First-principles data

| formula | symmetry | case | method | remark | result |
|---|---|---|---|---|---|
| hexagonal La3FeInS7 | P63 | - | r²SCAN and HSE06 | - | electronic permittivity 6.29; ionic permittivity 11.3; refractive index 2.51; birefringence 0.028; reflectance below the gap 0.185; electronic polarisability 43.3 Å³ per formula unit |
| tetragonal DyCo2Si2 | I4/mmm | - | r²SCAN | - | formation energy -0.77 eV/atom |
| monoclinic CaVP4O12 | C2/c | calculated at 300 K | r²SCAN+U | - | isochoric heat capacity 2.00 MJ/(m³ K) |
| RbHf5N6 | P-3m1 | - | r²SCAN | - | formation energy -1.71 eV/atom |
| orthorhombic La2WN4 | Fddd | calculated at 300 K | r²SCAN | - | frequency below which heat is carried (50%) 49 cm-1; frequency below which heat is carried (90%) 136 cm-1 |
| orthorhombic Ag10Au2In3Ga | Pmmm | - | r²SCAN | - | volume 18.1 Å³/atom |
| rhombohedral MnSnF6 | R-3 | - | r²SCAN+U shifted to the HSE06 gap | - | onset of direct absorption at 1 per μm 4.68 eV; calculated onset above band gap 0.60 eV; onset of direct absorption at 10 per μm 5.57 eV; direct absorption at 589 nm 0.00 per μm; efficiency of an ideal solar cell 0.5 μm thick by direct absorption 0.0 % |
| monoclinic Zn3TeSe2 | Cc | - | HSE06 | - | calculated least direct gap 2.13 eV; density 5.33 g/cm³; energy above competing phases 15 meV/atom |
| Bi4(P2Se6)3 | P-1 | N on Se's site, site 2i at 0.3 0.19 0.24 | r²SCAN+rVV10 with HSE06 band edges | further charges may be stable | zero phonon line (electron capture at charge 0) 1.72 eV; relaxation energy (electron capture at charge 0) 0.61 eV; mean phonon energy (electron capture at charge 0) 23 meV; lower bound on the Huang Rhys factor (electron capture at charge 0) 26.2; classical barrier to nonradiative capture (electron capture at charge 0) 0.50 eV; emission peak if radiative (electron capture at charge 0) 1.11 eV |
| orthorhombic GeRuO4 | Cmmm | - | LDA | - | largest atomic moment 0.55 μB; magnetisation 0.00 T; size of the spin polarisation at Fermi level 0.00 %; lead of parallel spins over the best other order -13 meV per magnetic atom |
| trigonal CsNaCeBr6 | P-31c | - | r²SCAN+rVV10 shifted to the HSE06 gap | - | calculated onset above band gap 0.16 eV; onset of direct absorption at 10 per μm 2.92 eV; direct absorption at 589 nm 0.00 per μm; efficiency of an ideal solar cell 0.5 μm thick by direct absorption 6.0 % |
| monoclinic Ni2Cu3Zn4 | C2/m | - | r²SCAN | - | width of hyperbolic range 0.00 eV; mean interband ε2 from 800 to 2500 nm 29 |
| monoclinic Y6PtP2S3 | C2/m | - | r²SCAN | - | elastic constant (C44) 77.7 GPa; elastic constant (C55) 40.6 GPa; elastic constant (C66) 41.9 GPa; elastic constant (C15) 12.2 GPa; elastic constant (C25) -7.6 GPa; elastic constant (C35) -6.5 GPa |
| monoclinic C8H10Cl2O4Pb2 | P21/c | - | r²SCAN shifted to the HSE06 gap with spin–orbit coupling | - | refractive index at 589 nm (at 47° from a) 1.89; refractive index at 589 nm (along b) 1.93; refractive index at 589 nm (at 41° from c) 1.98 |
| Tl3Sr2PaSe6 | C2/m | - | r²SCAN+rVV10 | - | electrons per atom (filled shells, Se 4p) 4.7; band centre from the valence band top (filled shells, Se 4p) -1.79 eV |
| BaSrO2 | R-3m | - | HSE06 | - | calculated band gap 4.00 eV |